Simulation summary

L11 CuNi by SevenNet-0 (machine-learned potential) => unit-cell volume (hexagonal axes) 67.13 Å³, number of formula units Z 3
InCd2AuS4 (#121) by HISS => unit-cell volume (Z = 2) 391.2 Å³
Sn4Ag3 (#38) by r2SCAN meta-GGA => unit-cell volume 321.7 Å³, number of formula units Z 2
Ga2CoRu (#123) by PET-OMat-S (machine-learned potential) => unit-cell volume 51.99 Å³, number of atoms in the cell 4
Mo3Hf2Si4 (#14) by PET-OMat-S (machine-learned potential) => unit-cell volume (Z = 2) 280.6 Å³, volume per atom 15.59 Å³
In3Hf (#139) by PET-OMat-S (machine-learned potential) => unit-cell volume 365.7 Å³, number of formula units Z 4
NbMo3CN3 (#38) by PET-OMat-S (machine-learned potential) => unit-cell volume (16 atoms) 166.4 Å³, volume per atom 10.40 Å³
AlFe2Ba3O9 (#164) by r2SCAN+U => unit-cell volume (15 atoms) 184.8 Å³
MoBaAsO6 (#149) by DFT (PBEsol) (remark: doubtful) => unit-cell volume (Z = 1) 129.5 Å³, volume per atom 14.39 Å³
HfIrFeB2 (I-4m2) by HSE06 hybrid DFT => unit-cell volume 113.1 Å³, number of formula units Z 2, volume per atom 11.31 Å³
Ti3Ge (#63) by r2SCAN+rVV10 => unit-cell volume 253.5 Å³, number of atoms in the cell 16
Al2Ga2PSb3 (#160) by MACE-MPA-0 (machine-learned potential) => unit-cell volume (hexagonal axes) 662.1 Å³, number of formula units Z 3
AuNbZr2 (#123) by r2SCAN meta-GGA => unit-cell volume (4 atoms) 79.90 Å³
PdN6O14 (#14) by r2SCAN+rVV10 => unit-cell volume (Z = 2) 522.5 Å³
InMg2Li (#225) by DFT (PBE) => unit-cell volume 338.2 Å³, number of formula units Z 4, volume per atom 21.14 Å³
Hf2ScNaO6 (#25) by DFT (PBEsol) => unit-cell volume (10 atoms) 133.9 Å³, volume per atom 13.39 Å³
AgK4F5 (#87) by r2SCAN meta-GGA => unit-cell volume (20 atoms) 357.2 Å³
Pb2SnSiCGe3 (#38) by r2SCAN meta-GGA => unit-cell volume 395.2 Å³, number of atoms in the cell 16, volume per atom 24.70 Å³
GaCsBr3 (#2) by DFT (PBEsol) => unit-cell volume (10 atoms) 385.8 Å³
Al5Cu (#38) by DFT (PBEsol) => unit-cell volume 184.3 Å³, number of formula units Z 2, volume per atom 15.35 Å³
Sr3OI4 (P-1) by r2SCAN+rVV10 => unit-cell volume (Z = 2) 580.3 Å³, volume per atom 36.27 Å³
PtSc6Te2 (#189) by r2SCAN meta-GGA => unit-cell volume (Z = 1) 200.0 Å³
Re (#223) by r2SCAN meta-GGA => unit-cell volume 119.4 Å³, number of atoms in the cell 8
TiWZn6 (P4/mmm) by PET-OMat-S (machine-learned potential) => unit-cell volume 117.7 Å³, number of atoms in the cell 8, volume per atom 14.71 Å³
Au3Cs (#189) by r2SCAN meta-GGA => unit-cell volume (Z = 1) 127.7 Å³
AlNiCo2NbTi (#12) by HSE06 hybrid DFT => unit-cell volume 307.1 Å³, number of atoms in the cell 24, volume per atom 12.79 Å³
HfCs2Cl4Br2 (#139) by r2SCAN+rVV10 => unit-cell volume (18 atoms) 572.8 Å³
NaBiTe2 (R-3m) by r2SCAN+rVV10 => unit-cell volume (hexagonal axes, 12 atoms) 387.2 Å³
Bi3Ni2CoO8 (Pmc21) by HSE06 hybrid DFT => unit-cell volume 372.7 Å³, number of atoms in the cell 28, volume per atom 13.31 Å³
Nb4Bi5NaO18 (#8) by r2SCAN meta-GGA => unit-cell volume 761.0 Å³, number of formula units Z 2
InFeF6 (#74) by r2SCAN+U => unit-cell volume (32 atoms) 619.2 Å³
AgPdY2 (#225) by WC => unit-cell volume (16 atoms) 348.8 Å³